Calculated properties

| Formula | Space group | Functional | Result |
|---|---|---|---|
| C4H12Cu2F4N2O4 | C2/c | r2SCAN+rVV10 | energy of formation -0.86 eV/atom |
| tetragonal WRb2OCl5 | I4mm | r2SCAN+U+rVV10 | field gradient Vzz (Rb) 2.23 ×10²¹ V/m²; field gradient's asymmetry (Rb) 0.34; quadrupole coupling size (Rb) 7.19 MHz; highest NQR line (Rb) 3.66 MHz; field gradient Vzz (W) -12.5 ×10²¹ V/m²; field gradient's asymmetry (W) 0.00 |